DFT results

Rb2WBr5Cl in Fmm2
functional: r2SCAN+U+rVV10 shifted to the HSE06 gap
theoretical absorption onset relative to the band gap: 0.70 eV
photon energy at which the direct absorption coefficient reaches 10 μm⁻¹: 3.40 eV
coefficient of direct absorption for 589 nm light: 4.5 per μm
ideal PCE at 0.5 μm absorber thickness (direct transitions only): 17.5 %

Li6GeO4Br2 in F-43m
functional: r²SCAN
mean Li Bader volume: 3.4 Å³
mean Ge Bader volume: 7.9 Å³
mean O Bader volume: 18.4 Å³
mean Br Bader volume: 37.5 Å³

non-crystalline Zr–Al–O (18.2 at.% Zr, 18.2 at.% Al and 63.6 at.% O), substitutional N on the O site (N(O)), average over sites, Fermi level at the valence band maximum, referenced to the N2 and O2 molecules
functional: r²SCAN
remark: the same calculation in HSE06 failed its lab check; a learned potential made the glass
E_f (q = +1): 3.94 eV
E_f (q = 0): 5.38 eV
E_f (q = -1): 6.52 eV

Ga3TeSeS in Cm, sheet, 2 layers
functional: PBEsol+D3(BJ)
remark: doubtful
surface IP: 5.01 eV

MgIr8 in I4/mmm
functional: r²SCAN
interband ε_2 averaged over 800–2500 nm: 107

orthorhombic PtSi in Pnma
functional: DFT-LDA
net spin moment: 0.00 Bohr magnetons per atom

ScZr3Al8 in R3m
functional: r²SCAN
remark: metallic, and in good metals electrons carry most of the heat
bulk-to-shear modulus ratio: 1.17
v_l: 7.66 km s⁻¹
transverse sound velocity: 4.84 km s⁻¹
Debye velocity: 5.32 km s⁻¹
Debye temperature (Θ_D): 609 K
minimal lattice thermal conductivity (k_min): 1.4 W m⁻¹ K⁻¹

Pm3DyO6 in R-3
functional: r²SCAN
electron effective mass m*: 0.48 m₀